* TlCrGeTe3 (space group P21/m): r2SCAN+rVV10 formation energy relative to the convex hull 29 meV/atom, cohesive energy 3.24 eV atom⁻¹, density of states at the Fermi level 0.05 per eV per atom, unrenormalised electronic heat capacity coefficient 0.72 mJ/(mol K²), mass density 6.71 g cm⁻³, formation energy per atom including spin-orbit coupling -0.269 eV atom⁻¹
* LiMg2In3 (space group No. 65): r2SCAN formation energy relative to the convex hull 10 meV/atom, cohesive energy 2.24 eV atom⁻¹, density of states at the Fermi level 0.32 per eV per atom, unrenormalised electronic heat capacity coefficient 4.56 mJ/(mol K²), mass density 5.06 g cm⁻³
* Ca3YTi4O12 (space group No. 6): r2SCAN formation energy relative to the convex hull 0.0 meV/atom, cohesive energy 6.65 eV atom⁻¹, density of states at the Fermi level 0.20 per eV per atom, unrenormalised electronic heat capacity coefficient 9.6 mJ/(mol K²), mass density 4.39 g cm⁻³
* Y2SnS (space group No. 160): r2SCAN formation energy relative to the convex hull 138 meV/atom, cohesive energy 5.07 eV atom⁻¹, density of states at the Fermi level 0.55 per eV per atom, unrenormalised electronic heat capacity coefficient 5.20 mJ/(mol K²), mass density 5.48 g cm⁻³, formation energy per atom including spin-orbit coupling -1.453 eV atom⁻¹